According to r2SCAN+rVV10, barium rhodium iodide (Ba4RhI5) [C2/m] has a field gradient Vzz (Rh) of -3.16 ×10²¹ V/m² and a field gradient's asymmetry (Rh) of 0.53.
At the r²SCAN level, intermetallic ZrPt2Zn2 [P21/m] shows a field gradient Vzz (Zr) of 3.04 ×10²¹ V/m², a field gradient's asymmetry (Zr) of 0.24, a quadrupole coupling size (Zr) of 12.9 MHz and a highest NQR line (Zr) of 3.84 MHz.
At the r²SCAN level, Y2TaB6 [P6/mmm] shows a field gradient Vzz (B) of -0.72 ×10²¹ V/m², a field gradient's asymmetry (B) of 0.06, a quadrupole coupling size (B) of 0.703 MHz and a highest NQR line (B) of 0.352 MHz.
According to r²SCAN, intermetallic CrFeIr6 [P-6m2] has a field gradient Vzz (Fe) of 1.19 ×10²¹ V/m² and a field gradient's asymmetry (Fe) of 0.56.
According to r²SCAN, calcium copper sulfide (CaCu4S3) [Cmcm] has a field gradient Vzz (Ca) of -1.49 ×10²¹ V/m², a field gradient's asymmetry (Ca) of 0.35, a quadrupole coupling size (Ca) of 1.47 MHz and a highest NQR line (Ca) of 0.310 MHz.
According to r2SCAN+rVV10, double perovskite Cs2BiCuCl6 [Fm-3m] has a field gradient Vzz (Cs) of 0.00 ×10²¹ V/m², a field gradient Vzz (Bi) of 0.00 ×10²¹ V/m², a field gradient Vzz (Cu) of 0.00 ×10²¹ V/m², a field gradient Vzz (Cl) of 12.8 ×10²¹ V/m², a field gradient's asymmetry (Cl) of 0.00 and a quadrupole coupling size (Cl) of 25.3 MHz.
At the r²SCAN level, La6Mg23Te [Fm-3m] shows a field gradient Vzz (La) of 2.63 ×10²¹ V/m², a field gradient's asymmetry (La) of 0.00, a quadrupole coupling size (La) of 13.1 MHz, a highest NQR line (La) of 2.81 MHz and a field gradient Vzz (Te) of 0.00 ×10²¹ V/m².
According to r²SCAN, magnesium rhodium silicide (Mg2Rh3Si) [Cmmm] has a field gradient Vzz (Si) of -0.59 ×10²¹ V/m² and a field gradient's asymmetry (Si) of 0.52.
At the r²SCAN level, yttrium bismuth protactinium oxide (Y2BiPaO8) [P2/m] shows a field gradient Vzz (Pa) of 37.8 ×10²¹ V/m² and a field gradient's asymmetry (Pa) of 0.39.
At the r²SCAN level, barium chromium cobalt phosphide (BaCrCoP2) [I-4m2] shows a field gradient Vzz (Ba) of -9.61 ×10²¹ V/m², a field gradient's asymmetry (Ba) of 0.00, a quadrupole coupling size (Ba) of 54.8 MHz, a highest NQR line (Ba) of 27.4 MHz, a field gradient Vzz (Cr) of 2.91 ×10²¹ V/m² and a field gradient's asymmetry (Cr) of 0.00.
According to r2SCAN+rVV10, sodium thallium scandium bromide (Na2TlScBr6) [R3] has a field gradient Vzz (Tl) of 4.16 ×10²¹ V/m², a field gradient's asymmetry (Tl) of 0.00, a field gradient Vzz (Sc) of -0.17 ×10²¹ V/m², a field gradient's asymmetry (Sc) of 0.00, a quadrupole coupling size (Sc) of 0.905 MHz and a highest NQR line (Sc) of 0.194 MHz.
At the r²SCAN level, intermetallic Ga7Al2 [P-31m] shows a field gradient Vzz (Al) of 0.45 ×10²¹ V/m², a field gradient's asymmetry (Al) of 0.00, a quadrupole coupling size (Al) of 1.58 MHz and a highest NQR line (Al) of 0.475 MHz.
At the r²SCAN level, intermetallic ScZr2 [C2/m] shows a field gradient Vzz (Sc) of 1.55 ×10²¹ V/m², a field gradient's asymmetry (Sc) of 0.71, a quadrupole coupling size (Sc) of 8.27 MHz and a highest NQR line (Sc) of 1.68 MHz.
At the r²SCAN level, Sr2RhN2 [I4/mmm] shows a field gradient Vzz (Sr) of 2.82 ×10²¹ V/m², a field gradient's asymmetry (Sr) of 0.00, a quadrupole coupling size (Sr) of 20.8 MHz, a highest NQR line (Sr) of 3.46 MHz, a field gradient Vzz (Rh) of -17.9 ×10²¹ V/m² and a field gradient's asymmetry (Rh) of 0.00.
At the r²SCAN level, intermetallic CaAg4Al [Cmmm] shows a field gradient Vzz (Ca) of 1.94 ×10²¹ V/m², a field gradient's asymmetry (Ca) of 0.34, a quadrupole coupling size (Ca) of 1.92 MHz, a highest NQR line (Ca) of 0.406 MHz, a field gradient Vzz (Al) of 1.07 ×10²¹ V/m² and a field gradient's asymmetry (Al) of 0.20.
At the r²SCAN level, intermetallic SrPt4In [F-43m] shows a field gradient Vzz (Sr) of 0.00 ×10²¹ V/m² and a field gradient Vzz (In) of 0.00 ×10²¹ V/m².
According to r2SCAN+rVV10, C12H8Br2CoN4 [Pnnm] has a field gradient Vzz (Co) of 10.9 ×10²¹ V/m², a field gradient's asymmetry (Co) of 0.87, a quadrupole coupling size (Co) of 111 MHz, a highest NQR line (Co) of 21.8 MHz, a field gradient Vzz (Br) of -16.3 ×10²¹ V/m² and a field gradient's asymmetry (Br) of 0.11.
At the r²SCAN level, lithium niobate-type MgTiO3 shows a field gradient Vzz (Mg) of 0.60 ×10²¹ V/m², a field gradient's asymmetry (Mg) of 0.00, a quadrupole coupling size (Mg) of 2.86 MHz, a highest NQR line (Mg) of 0.859 MHz, a field gradient Vzz (Ti) of 2.70 ×10²¹ V/m² and a field gradient's asymmetry (Ti) of 0.00.
According to r2SCAN+rVV10, potassium palladium telluride (K2Pd3Te4) [Fmmm] has a field gradient Vzz (K) of 1.32 ×10²¹ V/m², a field gradient's asymmetry (K) of 0.07, a quadrupole coupling size (K) of 1.92 MHz, a highest NQR line (K) of 0.961 MHz, a field gradient Vzz (Te) of -2.33 ×10²¹ V/m² and a field gradient's asymmetry (Te) of 0.22.
According to r2SCAN+U+rVV10, iron gold iodide (FeAuI4) [I-4] has a field gradient Vzz (Fe) of 2.03 ×10²¹ V/m², a field gradient's asymmetry (Fe) of 0.00, a field gradient Vzz (I) of -34.1 ×10²¹ V/m², a field gradient's asymmetry (I) of 0.71, a quadrupole coupling size (I) of 568 MHz and a highest NQR line (I) of 157 MHz.
According to r²SCAN, NaAgMgF4 [Imma] has a field gradient Vzz (Mg) of -1.35 ×10²¹ V/m², a field gradient's asymmetry (Mg) of 0.82, a quadrupole coupling size (Mg) of 6.50 MHz and a highest NQR line (Mg) of 1.77 MHz.
At the r²SCAN level, Na4GaRh3S8 [R-3m] shows a field gradient Vzz (Ga) of 2.78 ×10²¹ V/m², a field gradient's asymmetry (Ga) of 0.00, a quadrupole coupling size (Ga) of 11.5 MHz, a highest NQR line (Ga) of 5.74 MHz, a field gradient Vzz (Rh) of 2.55 ×10²¹ V/m² and a field gradient's asymmetry (Rh) of 0.04.
At the r²SCAN level, intermetallic Ti2Au6Al [P42/mnm] shows a field gradient Vzz (Ti) of -1.24 ×10²¹ V/m², a field gradient's asymmetry (Ti) of 0.33, a quadrupole coupling size (Ti) of 7.40 MHz, a highest NQR line (Ti) of 1.57 MHz, a field gradient Vzz (Al) of -0.86 ×10²¹ V/m² and a field gradient's asymmetry (Al) of 0.38.
According to r²SCAN, NaBS2 [R-3c] has a field gradient Vzz (Na) of 0.29 ×10²¹ V/m², a field gradient's asymmetry (Na) of 0.03, a quadrupole coupling size (Na) of 0.726 MHz, a highest NQR line (Na) of 0.363 MHz, a field gradient Vzz (B) of 2.37 ×10²¹ V/m² and a field gradient's asymmetry (B) of 0.41.
According to r²SCAN, K2HfGe2O7 [C2/c] has a field gradient Vzz (K) of 1.70 ×10²¹ V/m², a field gradient's asymmetry (K) of 0.20, a quadrupole coupling size (K) of 2.48 MHz, a highest NQR line (K) of 1.25 MHz, a field gradient Vzz (Hf) of 7.81 ×10²¹ V/m² and a field gradient's asymmetry (Hf) of 0.98.
According to r2SCAN+rVV10, potassium europium sulfide (KEuS2) [R-3m] has a field gradient Vzz (K) of -1.45 ×10²¹ V/m², a field gradient's asymmetry (K) of 0.00, a quadrupole coupling size (K) of 2.12 MHz, a highest NQR line (K) of 1.06 MHz, a field gradient Vzz (S) of 1.52 ×10²¹ V/m² and a field gradient's asymmetry (S) of 0.00.
At the r2SCAN+rVV10 level, AcSBr [P21/c] shows a field gradient Vzz (Br) of -7.29 ×10²¹ V/m², a field gradient's asymmetry (Br) of 0.68, a quadrupole coupling size (Br) of 54.4 MHz and a highest NQR line (Br) of 29.2 MHz.
At the r2SCAN+rVV10 level, GaSnI2Cl [Cmcm] shows a field gradient Vzz (I) of -17.6 ×10²¹ V/m², a field gradient's asymmetry (I) of 0.11, a quadrupole coupling size (I) of 293 MHz, a highest NQR line (I) of 87.6 MHz, a field gradient Vzz (Cl) of 4.29 ×10²¹ V/m² and a field gradient's asymmetry (Cl) of 0.43.
According to r2SCAN+U, SrNi2(PO4)2 [P-1] has a field gradient Vzz (Sr) of 6.87 ×10²¹ V/m², a field gradient's asymmetry (Sr) of 0.99, a quadrupole coupling size (Sr) of 50.7 MHz and a highest NQR line (Sr) of 7.74 MHz.
At the r²SCAN level, intermetallic Pt9CuGa2 [P4/mmm] shows a field gradient Vzz (Ga) of -0.14 ×10²¹ V/m², a field gradient's asymmetry (Ga) of 0.00, a quadrupole coupling size (Ga) of 0.567 MHz and a highest NQR line (Ga) of 0.283 MHz.
At the r²SCAN level, KAgSO4 [P31c] shows a field gradient Vzz (K) of -1.96 ×10²¹ V/m², a field gradient's asymmetry (K) of 0.00, a quadrupole coupling size (K) of 2.85 MHz, a highest NQR line (K) of 1.43 MHz, a field gradient Vzz (Ag) of 9.39 ×10²¹ V/m² and a field gradient's asymmetry (Ag) of 0.00.
At the r²SCAN level, Mg2AlSbO6 [R3] shows a field gradient Vzz (Al) of 0.33 ×10²¹ V/m², a field gradient's asymmetry (Al) of 0.00, a quadrupole coupling size (Al) of 1.15 MHz, a highest NQR line (Al) of 0.346 MHz, a field gradient Vzz (Sb) of 0.57 ×10²¹ V/m² and a field gradient's asymmetry (Sb) of 0.00.